Computed values

* AgAl3As2Te2 (space group P-4m2), +1.6% biaxial strain in the (100) plane: GGA-PBEsol (remark: doubtful) one-third of the trace of the high-frequency dielectric tensor 9.711, mean long-wavelength refractive index 3.116